Calculated properties

Task: estimate the the study of doping limits (r2SCAN+rVV10, against HSE06's band edges) result for Mg34HgZnSe36 [P-3m1].
Answer: Fermi-level limit for hole doping, measured upward from the top of the valence band 0.06 eV, n-type doping limit (E_CBM − EF) 1.23 eV and min(n-type doping limit below CBM, p-type doping limit above VBM) 0.06 eV